DFT results

Calculations on AlMoZr (#38) with r²SCAN yield a unit cell volume of 428.9 Å³ and a number of atoms in the cell of 24.
Calculations on AsNO (#9) with vdW-DF2 yield a unit-cell volume of 194.2 Å³ and a number of atoms in the cell of 12.